tetragonal CoGa3 (P42/mnm) / r2SCAN, from the Fermi surface / mean plasma frequency 2.53 eV